Calculated properties

Q: What does r2SCAN meta-GGA give for Bi2ClO4Sm (P4/mmm)?
A: The mean phonon frequency (Sm) is 138 cm-1, the mean phonon frequency (Bi) is 113 cm-1, the mean phonon frequency (O) is 390 cm-1 and the mean phonon frequency (Cl) is 112 cm-1.

Q: What does r2SCAN+rVV10 give for C18H20CoN4O6 (P-1)?
A: The mean phonon frequency (N) is 763 cm-1, the mean phonon frequency (H) is 1672 cm-1, the mean phonon frequency (Co) is 207 cm-1, the mean phonon frequency (C) is 874 cm-1 and the mean phonon frequency (O) is 462 cm-1.